Calculated properties

Compound & Space group & Functional & Fermi-level density of states [per eV per atom] \\
\hline
Sc$_{3}$Zn$_{4}$Al$_{2}$ & C2/m & DFT (r2SCAN) & 0.54 \\
Sr3La & P-6m2 & DFT (r2SCAN) & 0.40 \\
Cs$_{2}$YPaS$_{4}$ & P2/m & r2SCAN+rVV10 & 0.52 \\
Zr$_{4}$RuBi$_{2}$ & I4/mcm & DFT (r2SCAN) & 0.78 \\
Ca$_{3}$Fe$_{5}$Sn$_{3}$O$_{16}$ & Pm & r2SCAN+U & 0.056 \\
Sr3CaSb2 & Immm & r2SCAN+rVV10 & 0.21 \\
SrCaAu$_{4}$ & P6/mmm & DFT (r2SCAN) & 0.29 \\
Hf4InN & P2/m & DFT (r2SCAN) & 0.42 \\
BaAu5Si2 & Pnma & DFT (r2SCAN) & 0.28 \\
ErZn$_{5}$ & P6$_{3}$/mmc & DFT (r2SCAN) & 0.25 \\
PtCu14Zn & Amm2 & DFT (r2SCAN) & 0.26 \\
V$_{8}$Cr$_{2}$Co & C2/m & DFT (r2SCAN) & 0.83 \\